DFT results

orthorhombic Si2GeSn in No. 25, under biaxial strain of +2.25% in the (001) plane; DFT (PBEsol); d_max from Ge to its first coordination shell 2.612 Å; out-of-plane strain ε_⊥ for the (001) orientation -1.907 %